Within DD-r2SCANH with spin-orbit coupling, Pb3O4 (space group P21/c, monoclinic) is found to have a DD-r2SCANH minimum direct gap minus fundamental gap of 0.00 eV. Within DD-r2SCANH with spin-orbit coupling, InZn2SbO6 (space group R3, rhombohedral) is found to have a DD-r2SCANH minimum direct gap minus fundamental gap of 0.00 eV. Within DD-r2SCANH with spin-orbit coupling, Be4ZnSe5 (space group C2, monoclinic) is found to have a DD-r2SCANH minimum direct gap minus fundamental gap of 0.00 eV. InZnGeN3 (space group P21, monoclinic) was studied in DD-r2SCANH with spin-orbit coupling, where its DD-r2SCANH minimum direct gap minus fundamental gap equals 0.00 eV.